We ran r²SCAN+U on Ba2CoRhO6 (Fm-3m) and found that its atomic volume is 13.0 Å³ per atom.